Computed values

We ran r2SCAN+rVV10 on 1L-InSe with a cubic HfO₂(111) (distorted by relaxation) overlayer (remark: this method missed its lab check) and found that its optical dielectric constant of the film along the surface normal is 4.77.
When C7H7BrN2O (P21) is calculated with r2SCAN+rVV10, the Bader volume averaged over C sites is 9.8 Å3, the Bader volume averaged over H sites is 5.1 Å3, the Bader volume averaged over O sites is 15.8 Å3, the Bader volume averaged over N sites is 15.6 Å3 and the Bader volume averaged over Br sites is 36.3 Å3.
When ScCo2 (P63/mmc) is calculated with r²SCAN, the L* value is 82, the redness (a*) is 0.00, the CIELAB yellow-blue coordinate b* is 2 and the C*ab is 2.
We ran GGA-PBEsol on Mg₂Sc₂Ir₄B (I4/mmm, #139) and found that its min. optical phonon freq. at Γ (imag. as negative) is 82.90 1/cm.